Calculated properties

HSEsol predicts that tetragonal cesium sodium mercury chloride (CsNaHgCl4) [I-4, no. 82] has a unit cell volume (Z = 2) of 480.6 Å³ and a volume per atom of 34.33 Å³.
DFT-HSE06 predicts that M'-YTaO4 [P2/c] has a conventional cell volume of 147.1 Å³ and a number of atoms in the cell of 12.
DFT-r2SCAN predicts that trigonal aluminum chromium oxide (AlCr2O6) [P321, no. 150] has a cell volume of 243.3 Å³, a number of formula units Z of 3 and a volume per atom of 9.010 Å³.
DFT-r2SCAN predicts that Cu2NbVO6 [R3] has a volume of the conventional unit cell (hexagonal axes) of 317.5 Å³ and a number of atoms in the cell of 30.
PET-MAD-S 1.6 (machine-learned potential) predicts that tetragonal strontium platinum tin silicide (SrPt2SnSi) [P4/nmm, no. 129] has a volume of the conventional unit cell (10 atoms) of 204.7 Å³.
DFT-r2SCAN predicts that tetragonal calcium nickel zinc silicide (Ca2Ni3ZnSi4) [P-4m2, no. 115] has a cell volume V of 154.4 Å³ and a number of formula units Z of 1.
DFT-r2SCAN predicts that tetragonal zirconium gallium silicide (ZrGaSi2) [I4/mmm, no. 139] has a volume of the unit cell (Z = 2) of 129.1 Å³.
DFT (LDA) gives monoclinic AgP2Se6W [C2, no. 5] a unit-cell volume of 455.2 Å³ and a number of atoms in the cell of 20.
DFT (LDA) gives rhombohedral rhodium aluminum sulfide (RhAl3S6) [R-3, no. 148] a unit cell volume (hexagonal axes, Z = 3) of 509.3 Å³.
DFT-PBE gives Li5AlO4 [Pmmn] a unit-cell volume (Z = 2) of 190.2 Å³ and a volume per atom of 9.510 Å³.
AM05 predicts that tetragonal ordered ZnS0.25Te0.75 [I-42m, no. 121] has a unit cell volume (16 atoms) of 411.9 Å³.
r²SCAN+rVV10 predicts that monoclinic tungsten telluride (WTe2) [C2/m, no. 12] has a cell volume V of 316.7 Å³ and a number of formula units Z of 4.